Task: estimate the r²SCAN+U result for SrZnV(PO4)2 (P-1).
Answer: elastic constant (C11) 188 GPa, elastic constant (C12) 62.6 GPa, elastic constant (C13) 60.7 GPa, elastic constant (C22) 117 GPa, elastic constant (C23) 65.5 GPa and elastic constant (C33) 148 GPa

Task: estimate the r²SCAN+U result for SrV3(BO3)4 (P1).
Answer: elastic constant (C44) 59.7 GPa, elastic constant (C55) 53.9 GPa, elastic constant (C66) 61.7 GPa, elastic constant (C14) -13.8 GPa, elastic constant (C15) -24.3 GPa and elastic constant (C16) -16.5 GPa

Task: estimate the r²SCAN+rVV10 result for Eu3As2S8 (R-3c).
Answer: elastic constant (C11) 49.4 GPa, elastic constant (C12) 20.6 GPa, elastic constant (C13) 22.9 GPa, elastic constant (C33) 70.4 GPa, elastic constant (C44) 6.3 GPa and elastic constant (C14) 0.6 GPa

Task: estimate the r2SCAN meta-GGA result for PdPt5Ag2 (I4/mmm).
Answer: elastic constant (C11) 254 GPa, elastic constant (C12) 196 GPa, elastic constant (C13) 164 GPa, elastic constant (C33) 248 GPa, elastic constant (C44) 60.6 GPa and elastic constant (C66) 106 GPa

Task: estimate the r2SCAN meta-GGA result for BaPdSi4 (C2/m).
Answer: elastic constant (C11) 99.9 GPa, elastic constant (C12) 47.2 GPa, elastic constant (C13) 29.3 GPa, elastic constant (C22) 165 GPa, elastic constant (C23) 33.4 GPa and elastic constant (C33) 119 GPa

Task: estimate the r2SCAN meta-GGA result for FeCoPt6 (P4/mmm).
Answer: elastic constant (C11) 338 GPa, elastic constant (C12) 202 GPa, elastic constant (C13) 201 GPa, elastic constant (C33) 339 GPa, elastic constant (C44) 113 GPa and elastic constant (C66) 118 GPa

Q: What does r2SCAN meta-GGA give for Na5AgGe2S7 (C2/c)?
A: The elastic constant (C11) is 40.7 GPa, the elastic constant (C12) is 19.3 GPa, the elastic constant (C13) is 21.7 GPa, the elastic constant (C22) is 57.7 GPa, the elastic constant (C23) is 21.9 GPa and the elastic constant (C33) is 49.1 GPa.

Task: estimate the r²SCAN+U result for CuFeTeO6 (P42nm).
Answer: elastic constant (C11) 252 GPa, elastic constant (C12) 165 GPa, elastic constant (C13) 138 GPa, elastic constant (C33) 406 GPa, elastic constant (C44) 106 GPa and elastic constant (C66) 174 GPa